Calculated properties

HfI4 (C2/c), interstitial hafnium (Hf_i); r2SCAN+rVV10 with HSE06 band edges (remark: further charges may be stable); charge-state transition level (+3/+4) referenced to the VBM: 0.44 eV; charge-state transition level (+3/+4) under the CBM: 2.42 eV; charge-state transition level (+2/+3) referenced to the VBM: 0.93 eV; charge-state transition level (+2/+3) under the CBM: 1.94 eV; charge-state transition level (+1/+2) referenced to the VBM: 1.51 eV; charge-state transition level (+1/+2) under the CBM: 1.35 eV
MnRh4Zn3 (Pmmm); r2SCAN; DOS at the Fermi level: 0.55 per eV per atom
Y2Ge (Cmcm); r2SCAN; theoretical density: 5.21 g cm⁻³; E_hull (compound itself excluded from the hull): 77 meV atom⁻¹; cohesive energy: 4.80 eV atom⁻¹; total DOS at the Fermi energy: 0.27 per eV per atom
CsMg2Zn2P3 (Pmmm); r2SCAN; mh* along a: 0.43 mₑ; effective mass of holes in the b direction: 2.1 mₑ; hole effective mass along [001]: 2.3 mₑ
CoInGa2 (Cmcm); r2SCAN; elastic stiffness C44: 38.5 GPa; elastic stiffness C55: 81.6 GPa; elastic stiffness C66: 66.0 GPa
NbSbO4 (P-1); r2SCAN; valence-band separation Ev1 − Ev2: 0.44 eV
ordered In0.5Ga0.5P0.5As0.5 (P2221); PET-OMAD-S (machine-learned potential); ΘD (elastic): 288.9 K
C26H22N4O4 (P-1); r2SCAN+rVV10; formation energy relative to the convex hull: 224 meV atom⁻¹; cohesive energy: 5.17 eV atom⁻¹; theoretical density: 1.43 g cm⁻³